{"formula": "Ag6AuCu3", "sg": "C2", "xc": "MACE-MPA-0 (machine-learned potential)", "unit cell volume [Å³]": 327.1, "number of formula units Z": 2}
{"formula": "defect chalcopyrite CdGa2Te4", "xc": "r²SCAN+rVV10", "unit cell volume (Z = 2) [Å³]": 447.3}
{"formula": "NbS3V", "sg": "P-3c1", "xc": "r²SCAN+rVV10", "unit cell volume [Å³]": 697.6, "number of atoms in the cell": 40}
{"formula": "Al5Rh2Ti", "sg": "P2/m", "xc": "HSE12s", "unit cell volume [Å³]": 116.2, "number of atoms in the cell": 8, "volume per atom [Å³]": 14.52}
{"formula": "C4Si3Ti", "sg": "Pmm2", "xc": "MS1", "unit cell volume (8 atoms) [Å³]": 88.81}
{"formula": "CaFeO6Si2", "sg": "C2/c", "xc": "PBE0", "unit cell volume (Z = 4) [Å³]": 454.4}
{"formula": "NSb", "sg": "C2/m", "xc": "HSE06+D3(BJ)", "unit cell volume (8 atoms) [Å³]": 235.3}
{"formula": "Mo2V2W3", "sg": "C2/m", "xc": "r2SCAN meta-GGA", "unit cell volume (Z = 2) [Å³]": 210.6, "volume per atom [Å³]": 15.04}
{"formula": "I2Pb", "sg": "P42/mnm", "xc": "SevenNet-0 (machine-learned potential)", "unit cell volume (6 atoms) [Å³]": 290.3, "volume per atom [Å³]": 48.38}
{"formula": "CaO2Sn", "sg": "Pmmn", "xc": "DFT (PBEsol)", "unit cell volume [Å³]": 144.4, "number of atoms in the cell": 8}
{"formula": "CsHgSe3Y", "sg": "Cmcm", "xc": "r2SCAN meta-GGA", "unit cell volume (24 atoms) [Å³]": 767.6}
{"formula": "Mn5Fe", "sg": "P-62m", "xc": "DFT (PBEsol)", "unit cell volume [Å³]": 61.34, "number of atoms in the cell": 6, "volume per atom [Å³]": 10.22}
{"formula": "Al2CaF2O8Si2Sr", "sg": "C2", "xc": "PBEsol+D3", "unit cell volume [Å³]": 351.2, "number of formula units Z": 2}
{"formula": "YNiC2", "sg": "Amm2", "xc": "MACE-MPA-0 (machine-learned potential)", "unit cell volume [Å³]": 99.21, "number of formula units Z": 2}
{"formula": "fluorite-type CoSi2", "sg": "Fm-3m", "xc": "HISS", "unit cell volume (12 atoms) [Å³]": 146.0}
{"formula": "IrNiW2", "sg": "Pmmm", "xc": "optPBE-vdW", "unit cell volume (4 atoms) [Å³]": 58.06}
{"formula": "Cu2MoPd5", "sg": "Fmmm", "xc": "r2SCAN meta-GGA", "unit cell volume [Å³]": 449.7, "number of formula units Z": 4}
{"formula": "Ag3Ti2", "sg": "P4/nmm", "xc": "SevenNet-0 (machine-learned potential)", "unit cell volume (Z = 2) [Å³]": 176.3}
{"formula": "GaAl4P3Sb2", "sg": "R3m", "xc": "DFT (PBEsol)", "unit cell volume (hexagonal axes) [Å³]": 711.1, "number of atoms in the cell": 30}
{"formula": "MoSi8W3", "sg": "C2/m", "xc": "MACE-MPA-0 (machine-learned potential)", "unit cell volume [Å³]": 324.5, "number of formula units Z": 2, "volume per atom [Å³]": 13.52}
{"formula": "MgO6SeSn", "sg": "P312", "xc": "PBEsol+D3", "unit cell volume (Z = 1) [Å³]": 101.9, "volume per atom [Å³]": 11.32}
{"formula": "As2In5Sb3", "sg": "R3m", "xc": "HISS", "unit cell volume (hexagonal axes, 30 atoms) [Å³]": 951.9}
{"formula": "AlO2Rb", "sg": "Fd-3m", "xc": "r²SCAN+rVV10", "unit cell volume (32 atoms) [Å³]": 512.3, "volume per atom [Å³]": 16.01}
{"formula": "As2Nb5P3", "sg": "P-6m2", "xc": "r²SCAN+SOC", "unit cell volume (10 atoms) [Å³]": 166.3}